Simulation summary

## GaFe5 (C2/m, no. 12), spin polarization neglected
r²SCAN+rVV10 results
remark: doubtful: it includes the strain energy of another functional's geometry
energy relative to the ferromagnetic start: 808.5 meV per Fe atom

## In2Fe3B2 (Cmmm, no. 65), ferromagnetic (001) sheets with alternating magnetization
r2SCAN meta-GGA results
remark: doubtful: it includes the strain energy of another functional's geometry
energy relative to the ferromagnetic start: 12.14 meV per Fe atom